Simulation summary

* Ca5GeSi2 (I4/mcm): r2SCAN (remark: metallic, and in good metals electrons carry most of the heat) bulk over shear modulus 1.38, longitudinal sound speed 5.76 km/s, transverse sound speed 3.50 km/s, mean sound speed 3.87 km/s, Debye temperature 383 K, minimum lattice thermal conductivity 0.79 W/(m K)
* Al15Er4Gd (R-3m): r2SCAN (remark: metallic, and in good metals electrons carry most of the heat) bulk over shear modulus 1.26, longitudinal sound speed 5.58 km/s, transverse sound speed 3.47 km/s, mean sound speed 3.82 km/s, Debye temperature 427 K, minimum lattice thermal conductivity 0.98 W/(m K)
* CaLa2NbO6 (R-3): r2SCAN bulk over shear modulus 1.98, longitudinal sound speed 5.77 km/s, transverse sound speed 3.17 km/s, mean sound speed 3.53 km/s, Debye temperature 434 K, minimum lattice thermal conductivity 1.1 W/(m K)
* Sn2Se3 (tin sesquiselenide) (R-3m): r2SCAN+rVV10 (remark: metallic, and in good metals electrons carry most of the heat) bulk over shear modulus 2.35, longitudinal sound speed 3.06 km/s, transverse sound speed 1.59 km/s, mean sound speed 1.78 km/s, Debye temperature 179 K, minimum lattice thermal conductivity 0.40 W/(m K)
* Ag6InGa (P4/mmm): r2SCAN (remark: metallic, and in good metals electrons carry most of the heat) bulk over shear modulus 4.38, longitudinal sound speed 3.55 km/s, transverse sound speed 1.48 km/s, mean sound speed 1.68 km/s, Debye temperature 192 K, minimum lattice thermal conductivity 0.53 W/(m K)
* As2BaHf (R-3m): r2SCAN+rVV10 (remark: metallic, and in good metals electrons carry most of the heat) bulk over shear modulus 1.63, longitudinal sound speed 4.21 km/s, transverse sound speed 2.45 km/s, mean sound speed 2.72 km/s, Debye temperature 272 K, minimum lattice thermal conductivity 0.57 W/(m K)
* BiDyRh (P-62m): r2SCAN (remark: metallic, and in good metals electrons carry most of the heat) bulk over shear modulus 2.45, longitudinal sound speed 3.73 km/s, transverse sound speed 1.92 km/s, mean sound speed 2.15 km/s, Debye temperature 228 K, minimum lattice thermal conductivity 0.54 W/(m K)
* Ba2MgS3 (Pnma): r2SCAN+rVV10 bulk over shear modulus 1.77, longitudinal sound speed 4.58 km/s, transverse sound speed 2.60 km/s, mean sound speed 2.89 km/s, Debye temperature 285 K, minimum lattice thermal conductivity 0.60 W/(m K)
* BaCaO8Ru2 (R-3): r2SCAN bulk over shear modulus 2.42, longitudinal sound speed 4.04 km/s, transverse sound speed 2.09 km/s, mean sound speed 2.33 km/s, Debye temperature 279 K, minimum lattice thermal conductivity 0.74 W/(m K)
* HgMgSe2 (Pmn21): r2SCAN+rVV10 bulk over shear modulus 3.50, longitudinal sound speed 3.49 km/s, transverse sound speed 1.59 km/s, mean sound speed 1.79 km/s, Debye temperature 177 K, minimum lattice thermal conductivity 0.41 W/(m K)
* CuFeMnTe3 (P21/m): r2SCAN+rVV10 (remark: metallic, and in good metals electrons carry most of the heat) bulk over shear modulus 1.76, longitudinal sound speed 2.67 km/s, transverse sound speed 1.52 km/s, mean sound speed 1.69 km/s, Debye temperature 174 K, minimum lattice thermal conductivity 0.38 W/(m K)
* Ti3Au4Sn4 (I-42m): r2SCAN bulk over shear modulus 2.94, longitudinal sound speed 4.05 km/s, transverse sound speed 1.96 km/s, mean sound speed 2.20 km/s, Debye temperature 232 K, minimum lattice thermal conductivity 0.56 W/(m K)
* Au2Ca7Rh2 (Imm2): r2SCAN (remark: metallic, and in good metals electrons carry most of the heat) bulk over shear modulus 2.20, longitudinal sound speed 3.73 km/s, transverse sound speed 1.99 km/s, mean sound speed 2.22 km/s, Debye temperature 222 K, minimum lattice thermal conductivity 0.48 W/(m K)
* MnN5Ti4 (I4/m): r2SCAN (remark: metallic, and in good metals electrons carry most of the heat) bulk over shear modulus 1.52, longitudinal sound speed 9.53 km/s, transverse sound speed 5.64 km/s, mean sound speed 6.25 km/s, Debye temperature 877 K, minimum lattice thermal conductivity 2.6 W/(m K)
* B2BiFO4 (P32): r2SCAN bulk over shear modulus 1.57, longitudinal sound speed 5.38 km/s, transverse sound speed 3.16 km/s, mean sound speed 3.50 km/s, Debye temperature 475 K, minimum lattice thermal conductivity 1.4 W/(m K)
* CdCo3N (Pm-3m): r2SCAN (remark: metallic, and in good metals electrons carry most of the heat) bulk over shear modulus 2.07, longitudinal sound speed 6.03 km/s, transverse sound speed 3.27 km/s, mean sound speed 3.65 km/s, Debye temperature 486 K, minimum lattice thermal conductivity 1.4 W/(m K)